Li2O [Pnma, no. 62]; r2SCAN; unit cell volume: 90.92 Å³; number of formula units Z: 4
Cs12Ag5BiCuV5Te20Se4 [F222, no. 22]; r2SCAN+rVV10; unit cell volume: 7254 Å³; number of formula units Z: 4
Sn [Pm-3n, no. 223]; MACE-MPA-0 (machine-learned potential); unit cell volume: 225.1 Å³; number of atoms in the cell: 8; volume per atom: 28.13 Å³
Pu2Pt2In [P4/mbm, no. 127]; SevenNet-0 (machine-learned potential) (remark: not the ground state); unit cell volume (10 atoms): 216.6 Å³